Simulation summary

At the HSE06 level, H_i-V_Zn in ZnTe (remark: v_Zn–H_i(-3) is lower with its parts further apart; shallow levels aren't counted) shows a lower limit of the stable charge-state range of -3 e.
According to HSE06, Si on Ge's site next to Y on Ge's site in alpha-quartz GeO2 [P3121] (remark: Si_Ge–Y_Ge can rearrange into a lower defect; shallow levels aren't counted) has a lower limit of the stable charge-state range of -1 e.